r2SCAN+rVV10 run on Ba12FeSi3S20 (Pm) finished: Pugh's ratio B/G = 1.91, vl = 4.32 km s⁻¹, transverse speed of sound = 2.40 km s⁻¹, mean sound velocity vm = 2.67 km s⁻¹, Debye temperature = 266 K, κL,min = 0.57 W m-1 K-1
r2SCAN run on tetragonal Ca₂Pd₄AlGe₃ (P4̄m2) finished: V/N = 19 Å³ per atom
r2SCAN+rVV10 run on monoclinic KPaI₆ (C2/m) finished: VB effective density of states at room temperature = 4.7e+19 cm⁻³, VB1–VB2 splitting = 0.15 eV
r2SCAN run on Ca2Zn3Ga (Fmmm) finished: imaginary part of the dielectric constant due to interband transitions at 0.5 eV = 64, imaginary part of the dielectric constant due to interband transitions at 0.75 eV = 30, imaginary part of the dielectric constant due to interband transitions at 1 eV = 32, imaginary part of the dielectric constant due to interband transitions at 1.25 eV = 32, imaginary part of the dielectric constant due to interband transitions at 1.5 eV = 24, imaginary part of the dielectric constant due to interband transitions at 2 eV = 9.0
r2SCAN run on hexagonal Sr₂Zn₂GeSi (P6̄m2) finished: V/N = 24 Å³ per atom
r2SCAN run on hexagonal LaPtP (P6₃/mmc) finished: wavelength of the dip in reflectivity = 470 nm, reflectance at the dip = 35 %
HSE06 run on tetragonal AgCd₂AlO₄ (I4̄2m), (100) surface, 12.6 Å thick finished: surface energy per unit area = 1.2 J/m²
r2SCAN run on orthorhombic Cu₃Al₂Te₅ (Cmc2₁) finished: modulus of rigidity (G) = 22 GPa, elastic modulus (E) = 58 GPa
r2SCAN run on Ba3PbMgUO9 (P4/nmm), (101) surface finished: surface energy per unit area = 1.0 J/m²
r2SCAN run on orthorhombic Sc₆Ni₅Ru (Cmmm), (100) surface (remark: on (100)) finished: Ea(H₂S(g) dissociative adsorption, r2SCAN) = 0.00 eV
LDA run on monoclinic Sr₂ZnO₂Cl₂ (C2/m) finished: V/N = 19 Å³ per atom
r2SCAN+rVV10 run on defect chalcopyrite HgGa₂Se₄ finished: minimum Ga–Se interatomic distance = 2.41 Å, minimum Hg–Se interatomic distance = 2.66 Å
r2SCAN+rVV10 run on cubic Cs₂TlInCl₆ (Fm3̄m) finished: n(Cs 5p) per atom summed over filled states = 6.0, occupied Cs 5p band center relative to the valence band maximum = -7.31 eV, n(Tl 6s) per atom summed over filled states = 1.9, occupied Tl 6s band center relative to the valence band maximum = -3.08 eV, n(Tl 6p) per atom summed over filled states = 0.9, n(In 5s) per atom summed over filled states = 0.8
r2SCAN run on Ta3Cr (Immm) finished: maximum ρλ over the transport axes = 11.8 ×10⁻¹⁶ Ω m²
r2SCAN+rVV10 run on monoclinic BaAgAsTe₃ (P2₁/m) finished: zz component of the As electric-field-gradient tensor in its principal axis system = -6.25 ×10²¹ V/m², arsenic electric field gradient (EFG) asymmetry parameter = 0.67, As NQCC (absolute value) = 47.0 MHz, maximum arsenic nuclear quadrupole resonance (NQR) frequency = 25.2 MHz
r2SCAN+rVV10 run on beta-PtI₂ finished: average Bader volume of Pt = 22.6 Å³, average Bader volume of I = 37.2 Å³
r2SCAN run on monoclinic Sc₂Pd₂GaAl₃ (Cm) finished: Bader partial charge averaged over Sc sites = 1.56 e, Bader partial charge averaged over Pd sites = -2.77 e, Bader partial charge averaged over Ga sites = -0.57 e, Bader partial charge averaged over Al sites = 1.00 e
r2SCAN run on hexagonal TaNi₅ (P6̄2m) finished: mass per unit volume = 11.40 g/cm^3, mean nearest-neighbor separation = 2.490 Å, lattice parameter a = 4.435 Å, unit-cell edge length c = 4.058 Å, ⟨dNN⟩ (Ni site, 12-fold coordination) = 2.531 Å
r2SCAN run on tetragonal InBO₂ (P4₁) finished: average Bader volume of In = 30.3 Å³, average Bader volume of B = 1.4 Å³, average Bader volume of O = 14.6 Å³
r2SCAN run on Ba3PbSn2O9 (P-3m1) finished: mn* parallel to the (001) plane = 0.13 m_0, electron effective mass along c = 0.14 m_0
r2SCAN+rVV10 run on trigonal Pb₂Bi₂Te₅ (P3̄m1) finished: Bader partial charge averaged over Pb sites = 0.57 e, Bader partial charge averaged over Bi sites = 0.74 e, Bader partial charge averaged over Te sites = -0.52 e
r2SCAN run on orthorhombic BaVSe₂S (Amm2), S(2p) photoemission peak, reference: 2H-TaS2, in space group 194 finished: binding energy below the Fermi energy = 160.27 eV, XPS chemical shift = -0.54 eV, initial-state shift = -0.20 eV, core-hole screening contribution to the binding energy shift = -0.34 eV
r2SCAN run on ε-FeSi-type NiSi finished: mass per unit volume = 6.477 g/cm^3, mean nearest-neighbor separation = 2.334 Å, lattice parameter a = 4.465 Å, ⟨dNN⟩ (Ni site, 13-fold coordination) = 2.557 Å; vs measured: NiSi (orthorhombic, Pnma): density = 5.92 g/cm³ (theoretical density)
r2SCAN run on orthorhombic V₁₂IrGe₃ (Pmmm) finished: plasma frequency ωp = 2.32 eV, r.m.s. Fermi speed = 1.57 ×10⁵ m/s, product of resistivity and mean free path = 16.1 ×10⁻¹⁶ Ω m², minimum unscreened plasma frequency = 2.20 eV, maximum plasma frequency = 2.41 eV, product of resistivity and electron mean free path along the most favourable axis = 14.5 ×10⁻¹⁶ Ω m²